DFT results

[PBEsol+DMFT] LaCoGe (P4/nmm), -0.75% biaxial strain in the (001) plane: Sommerfeld parameter γ = 12.618 mJ/(mol K²)
[r2SCAN+U] BaNd2Mn2O7 (I4/mmm): energy above the convex hull = 6 meV per atom, DOS at the Fermi level = 0.08 per eV per atom, Sommerfeld constant without mass enhancement = 2.3 mJ/(mol K²), calculated density = 6.85 g/cm³, total moment (4f moments not included) = 8 μB per formula unit
[r2SCAN, harmonic, at constant volume] orthorhombic LaInO3 (Pnma), element: O: r2SCAN harmonic phonon heat capacity at 298 K = 104.0 J/(mol K)
[r²SCAN] SrAuO2 (C2/m): lowest zone-centre optic mode frequency (negative when imaginary) = 60.51 cm⁻¹, coefficient of linear expansion at 300 K averaged over the three principal axes = 9.333 10⁻⁶/K, Grüneisen parameter at 300 K = 1.164, isobaric heat capacity C_p at T = 300 K = 85.28 J/(mol K), entropy at 298.15 K = 111.68 J/(mol K)
[r²SCAN] Cr4SiSe8 (F-43m): molar heat capacity at constant volume at 50 K = 81 J/(mol K), molar heat capacity at constant volume at 100 K = 188 J/(mol K), molar heat capacity at constant volume at 200 K = 274 J/(mol K), molar heat capacity at constant volume at 298 K = 300 J/(mol K), molar heat capacity at constant volume at 600 K = 318 J/(mol K), molar heat capacity at constant volume at 1000 K = 322 J/(mol K)
[r²SCAN] Ta2Fe3Co (R-3m): energy above the convex hull = 55 meV per atom, E_coh per atom = 5.85 eV/atom, DOS at the Fermi level = 0.66 per eV per atom, Sommerfeld constant without mass enhancement = 9.36 mJ/(mol K²), calculated density = 12.39 g/cm³, formation energy with SOC = -0.086 eV/atom
[r²SCAN] La3Mg3Pd2In (P-62m): energy above the convex hull = 53 meV per atom, E_coh per atom = 3.63 eV/atom, DOS at the Fermi level = 0.56 per eV per atom, Sommerfeld constant without mass enhancement = 11.88 mJ/(mol K²), calculated density = 5.98 g/cm³
[r2SCAN+rVV10] NbW2Se4S2 (R3m): energy above the convex hull = 28 meV per atom, E_coh per atom = 5.32 eV/atom, DOS at the Fermi level = 0.29 per eV per atom, Sommerfeld constant without mass enhancement = 6.21 mJ/(mol K²), calculated density = 7.64 g/cm³, formation energy with SOC = -0.804 eV/atom